DFT results

According to HSEsol, InSn (I41/amd) has a cell volume V (8 atoms) of 207.5 Å³. At the PET-MAD-S 1.6 (machine-learned potential) level, Ni2AgSn intermetallic (Fm-3m, no. 225) shows a volume of the unit cell of 232.4 Å³ and a number of atoms in the cell of 16. According to HSE, cesium tin hydride (CsSnH) (P21/m, no. 11) has a volume of the unit cell of 207.5 Å³, a number of formula units Z of 2 and a volume per atom of 34.59 Å³. According to r²SCAN, TbTeBr (Pmmn, no. 59) has a conventional cell volume of 218.8 Å³ and a number of atoms in the cell of 6. According to r2SCAN+U+rVV10, lithium nickel titanium oxide (Li4Ni3Ti5O16) (Cm, no. 8) has a conventional cell volume (56 atoms) of 551.6 Å³ and a volume per atom of 9.850 Å³. According to r²SCAN, CaO2 (C2/c) has a unit cell volume of 151.8 Å³, a number of formula units Z of 4 and a volume per atom of 12.65 Å³. At the LDA level, MoPt3 intermetallic (P4/mmm, no. 123) shows a cell volume of 58.67 Å³ and a number of atoms in the cell of 4. According to HSE, Sn2SeS (Pmc21, no. 26) has a volume of the unit cell of 213.3 Å³ and a number of formula units Z of 2. At the r²SCAN level, sodium thallium tantalum selenide (Na2TlTaSe4) (I-42m, no. 121) shows a volume of the unit cell of 447.6 Å³ and a number of formula units Z of 2. At the HISS level, titanium selenide (Ti2Se3) (R-3c, no. 167) shows a volume of the unit cell (hexagonal axes, Z = 6) of 628.5 Å³. At the PET-OMat-S (machine-learned potential) level, InGaAl4Sb6 (P3m1) shows a unit cell volume of 374.2 Å³ and a number of atoms in the cell of 12. At the PET-OMat-S (machine-learned potential) level, body-centered cubic zirconium shows a volume of the conventional unit cell (2 atoms) of 45.58 Å³. According to r²SCAN, NiAs-type manganese selenide has a volume of the conventional unit cell (Z = 2) of 78.96 Å³. According to r²SCAN, Cu2RhNiAl4 (Pmm2) has a unit cell volume of 101.8 Å³, a number of atoms in the cell of 8 and a volume per atom of 12.73 Å³. According to r²SCAN, ScAg7Zn5 intermetallic (Imm2, no. 44) has a cell volume V of 429.3 Å³ and a number of formula units Z of 2. According to r2SCAN+SOC, InZn2 intermetallic (I4/mmm, no. 139) has a cell volume of 109.2 Å³ and a number of atoms in the cell of 6. According to AM05, CuInSn (I4mm) has a cell volume of 120.9 Å³ and a number of atoms in the cell of 6. At the r²SCAN level, uranium titanium boride (UTiB4) (P6/mmm, no. 191) shows a cell volume of 58.80 Å³ and a number of atoms in the cell of 6. According to SevenNet-0 (machine-learned potential), KTlO2 (P-3m1) has a volume of the unit cell of 66.40 Å³ and a number of formula units Z of 1. According to GGA-PBEsol, barium titanium sulfide (P63/mmc, no. 194) has a cell volume V (10 atoms) of 218.3 Å³. At the GGA-PBEsol level, ordered Sr0.75Ca0.25O (Pm-3m, no. 221) shows a conventional cell volume of 128.5 Å³ and a number of atoms in the cell of 8. At the r²SCAN level, lanthanum nickel silver arsenide (La2Ni4AgAs3) (P-4m2, no. 115) shows a unit-cell volume of 172.6 Å³ and a number of formula units Z of 1. At the r2SCAN+SOC level, ZrZn (Pm-3m) shows a unit cell volume (2 atoms) of 36.68 Å³. At the r²SCAN level, tungsten silicide (W5Si2) (P4/nmm, no. 129) shows a volume of the unit cell (14 atoms) of 207.8 Å³.